Computed values

tetragonal Al$_3$AgAs$_2$S$_2$ (#115) was studied in a search for surface states (r2SCAN), where its computed energy range of the band gap covered by surface states equals 0.00 eV, its computed band gap narrowing due to occupied surface states equals 0.00 eV and its computed energy depth to which empty surface states extend into the bandgap equals 0.00 eV.